We ran r²SCAN on ScNi6As4 (scandium nickel arsenide) [P-6m2] and found that its main component Vzz of the EFG tensor at Sc is -1.68 ×10²¹ V/m², its Sc quadrupolar asymmetry parameter ηQ is 0.00, its absolute value of eQV_zz/h at the scandium nucleus is 8.95 MHz and its highest nuclear quadrupole resonance frequency of scandium is 1.92 MHz.

When NiRhPtZn intermetallic [I-4m2] is calculated with r²SCAN, the main component Vzz of the EFG tensor at Ni is -0.25 ×10²¹ V/m², the Ni quadrupolar asymmetry parameter ηQ is 0.00, the absolute value of eQV_zz/h at the nickel nucleus is 0.979 MHz, the highest nuclear quadrupole resonance frequency of nickel is 0.489 MHz, the main component Vzz of the EFG tensor at Rh is 3.42 ×10²¹ V/m² and the Rh quadrupolar asymmetry parameter ηQ is 0.00.